DFT-PBE run on LuOCl (P4/nmm, No. 129) finished: volume of the unit cell = 118.0 Å³, number of formula units Z = 2, volume per atom = 19.67 Å³
Stillinger-Weber (force field) run on Zn5S2Te3 (I-4m2, No. 119) finished: cell volume = 497.0 Å³, number of atoms in the cell = 20, volume per atom = 24.85 Å³
AM05 run on Sc-Zr-Ru-Co compound ScZrRuCo (P4mm, No. 99) finished: unit cell volume = 63.06 Å³, number of formula units Z = 1
r2SCAN+rVV10 run on Rb12Cu4ZnNb6Te24 (C2) finished: volume of the unit cell (94 atoms) = 3472 Å³
DFT-r2SCAN run on In2Al2AsSb3 (R3m) finished: unit cell volume (hexagonal axes) = 732.4 Å³, number of formula units Z = 3
PBEsol+D3 run on defect chalcopyrite Al2HgSe4 finished: unit cell volume (Z = 2) = 349.2 Å³, volume per atom = 24.94 Å³
DFT-r2SCAN run on YMnC (P42/nnm) finished: unit cell volume = 199.1 Å³, number of atoms in the cell = 12
DFT-PBEsol run on CsRbTiCl6 (F-43m) finished: unit cell volume (Z = 4) = 1013 Å³